{"compound": "orthorhombic SnK₂O₂", "space_group": "P2₁2₁2₁", "system": "T/K = 300", "method": "r2SCAN", "intragranular κ_lat along the a axis (grain size 100 nm) [W/(m K)]": 1.1, "κL ∥ b (within one 100 nm grain) [W/(m K)]": 1.1, "κL along c in a single 100 nm grain [W/(m K)]": 0.66}
{"compound": "rhombohedral CsCrC₂O₆", "space_group": "R3̄", "system": "T/K = 300", "method": "r2SCAN+U", "phonon frequency at which cumulative κ_lat reaches 50% of the total [cm⁻¹]": 76, "phonon frequency at which cumulative κ_lat reaches 90% of the total [cm⁻¹]": 223}
{"compound": "trigonal RbPSe₃", "space_group": "P3₁21", "method": "r2SCAN+rVV10", "elastic modulus c11 [GPa]": 30.9, "elastic modulus c12 [GPa]": 11.5, "elastic modulus c13 [GPa]": 5.9, "elastic modulus c33 [GPa]": 50.8, "elastic modulus c44 [GPa]": 3.6, "elastic modulus c14 [GPa]": 0.1}
{"compound": "monoclinic CuBaAs₂O₇", "space_group": "P2₁/c", "method": "r2SCAN+U", "magnitude of CQ(Cu) [MHz]": 82.3, "position of the highest-frequency peak in the copper NQR spectrum [MHz]": 41.2}